Task: estimate the r2SCAN meta-GGA result for the (101) face of LaMgRh (No. 62) (Mg-terminated, with Rh beneath).
Answer: change in distance of the outermost Mg atoms from the slab midplane on relaxation -0.05 angstrom

Task: estimate the r2SCAN meta-GGA result for the (103) face of Ge2Ru2Sm (No. 139) (Ru-terminated, with Ge beneath).
Answer: change in distance of the outermost Ru atoms from the slab midplane on relaxation -0.14 angstrom

Q: What does r2SCAN meta-GGA give for the (010) face of GeH2K3NO3 (No. 2) (K-terminated, with H beneath)?
A: The change in distance of the outermost K atoms from the slab midplane on relaxation is -0.15 angstrom.

Q: What does r2SCAN+rVV10 give for the (10-1) face of BiIn3Te (No. 11) (In-terminated, with In and Bi beneath)?
A: The change in distance of the outermost In atoms from the slab midplane on relaxation is -0.14 angstrom.

Q: What does r2SCAN meta-GGA give for the (010) face of AlGeY (No. 63) (Y-terminated, with Ge beneath)?
A: The change in distance of the outermost Y atoms from the slab midplane on relaxation is -0.24 angstrom.

Q: What does r2SCAN meta-GGA give for the (100) face of CsFO7P2Si (No. 4) (O-terminated, with F, O and Si beneath)?
A: The change in distance of the outermost O atoms from the slab midplane on relaxation is 0.16 angstrom.

Q: What does r2SCAN meta-GGA give for the (2-1-11) face of N2OTi6 (No. 162) (terminated by 3 Ti, with ON2 beneath)?
A: The change in distance of the outermost Ti atoms from the slab midplane on relaxation is -0.12 angstrom.

Task: estimate the r2SCAN+rVV10 result for the (1-11) surface of C18H36La2O18S6 (P-1) (ending in HO (out of CH3O2S) over 2 H, C, CH, O, HOS, CO, CH2OS (out of CH3O2S) and H).
Answer: change in distance of the outermost H atoms from the slab midplane on relaxation 0.03 angstrom and change in distance of the outermost O atoms from the slab midplane on relaxation -0.59 angstrom

Task: estimate the r2SCAN meta-GGA result for the (10-10) face of Cu2Eu3P4Zn2 (No. 164) (terminated by a half-occupied layer of Eu, with CuZnP2 beneath).
Answer: change in distance of the outermost Eu atoms from the slab midplane on relaxation -0.12 angstrom

Q: What does r2SCAN+rVV10 give for the (100) face of AsCa2OSbSr2 (No. 107) (AsCa2OSbSr2-terminated, with AsCa2OSbSr2 beneath)?
A: The change in distance of the outermost O atoms from the slab midplane on relaxation is -0.04 angstrom, the change in distance of the outermost Sb atoms from the slab midplane on relaxation is 0.07 angstrom and the change in distance of the outermost As atoms from the slab midplane on relaxation is -0.30 angstrom.

Q: What does r2SCAN meta-GGA give for the (100) surface of RhSb2 (P21/c) (ending in Sb over Rh)?
A: The change in distance of the outermost Sb atoms from the slab midplane on relaxation is -0.13 angstrom.

Task: estimate the r2SCAN meta-GGA result for the (0001) face of BiFeIrO6 (No. 163) (terminated by a half-occupied layer of Fe, with 3 O beneath).
Answer: change in distance of the outermost Fe atoms from the slab midplane on relaxation -1.48 angstrom

Q: What does r2SCAN meta-GGA give for the (001) surface of CaCu2Si2 (I4/mmm) (ending in half a plane of Ca over Si)?
A: The change in distance of the outermost Ca atoms from the slab midplane on relaxation is -0.27 angstrom.

Task: estimate the r2SCAN meta-GGA result for the (100) surface of GdSnO (P4/nmm) (ending in half a plane of GdSnO over GdSnO).
Answer: change in distance of the outermost O atoms from the slab midplane on relaxation -0.06 angstrom, change in distance of the outermost Gd atoms from the slab midplane on relaxation -0.21 angstrom and change in distance of the outermost Sn atoms from the slab midplane on relaxation -0.46 angstrom

Task: estimate the r2SCAN meta-GGA result for the (0001) surface of NiAs-type CoSe (P63/mmc) (ending in half a plane of Se over Co).
Answer: change in distance of the outermost Se atoms from the slab midplane on relaxation 0.00 angstrom

Q: What does r2SCAN meta-GGA give for the (001) face of La3N6V2 (No. 139) (N-terminated, with La beneath)?
A: The change in distance of the outermost N atoms from the slab midplane on relaxation is -0.02 angstrom.

Task: estimate the r2SCAN+U result for the (011) face of O8SrTi4 (No. 2) (terminated by a half-occupied layer of O, with a half-occupied layer of O and Ti beneath).
Answer: change in distance of the outermost O atoms from the slab midplane on relaxation -0.13 angstrom

Task: estimate the r2SCAN meta-GGA result for the (0001) face of Ga6NZr10 (No. 162) (terminated by a half-occupied layer of Zr, with 3 Ga beneath).
Answer: change in distance of the outermost Zr atoms from the slab midplane on relaxation -0.06 angstrom

Q: What does r2SCAN meta-GGA give for the (100) face of AsMgPd5 (No. 123) (terminated by a half-occupied layer of MgPd2, with Pd3As beneath)?
A: The change in distance of the outermost Mg atoms from the slab midplane on relaxation is -0.23 angstrom and the change in distance of the outermost Pd atoms from the slab midplane on relaxation is -0.09 angstrom.